First-principles data

compound	space group	theory	E_f [eV/atom]	measured
Au1 Ca1 Cd1	Pnma, No. 62	r²SCAN	-0.67	-
O4 Pb1 S1	Cmcm, No. 63	r²SCAN+rVV10	-1.61	O4 Pb1 S1 (anglesite, Pnma): formation enthalpy -920 kJ/mol, or -1.59 eV/atom (298 K)